Computed values

Ba$_2$InAlSe$_5$ in Cmc2$_1$, orthorhombic / r2SCAN+rVV10 / Pugh's ductility index (B/G) 2.43 / longitudinal elastic wave velocity (v$_l$) 3.51 km s⁻¹ / transverse acoustic velocity 1.81 km s⁻¹ / average acoustic velocity 2.03 km s⁻¹ / θ$_{Debye}$ 198 K / κ$_{ph}$,min 0.43 W/mK